{"formula": "Al3Ir2La", "sg": "#63", "xc": "r2SCAN", "mean Bader atomic volume of lanthanum [Å^3]": 22.8, "mean Bader atomic volume of iridium [Å^3]": 31.1, "mean Bader atomic volume of aluminum [Å^3]": 8.6}